First-principles data

V3NiB5 in Cmcm by DFT (r2SCAN) -> cell volume 299.5 Å³, number of formula units Z 4
Ca<sub>5</sub>Ge<sub>3</sub>H in I4/mcm by DFT-PBE -> volume of the conventional unit cell 872.9 Å³, number of formula units Z 4
NiBi2Se in R-3m by DFT (r2SCAN) -> unit-cell volume (hexagonal axes, 36 atoms) 896.4 Å³
WAlO4 in Cmmm by r2SCAN+rVV10 -> volume of the conventional unit cell (Z = 2) 118.1 Å³, volume per atom 9.838 Å³
YNaTe<sub>4</sub>O<sub>10</sub> in P4<sub>2</sub>/nbc by rev-vdW-DF2 -> cell volume V (64 atoms) 1082 Å³
strontium calcium oxide SrCaO<sub>2</sub> in I4<sub>1</sub>/amd by optB88-vdW -> unit cell volume 251.0 Å³, number of formula units Z 4, volume per atom 15.68 Å³
KGeON in Pca2<sub>1</sub> by DFT (r2SCAN) -> cell volume (16 atoms) 242.6 Å³
barium gallium arsenide BaGa<sub>2</sub>As<sub>2</sub> in P2<sub>1</sub>/c by DFT-PBE -> unit cell volume 537.3 Å³, number of formula units Z 4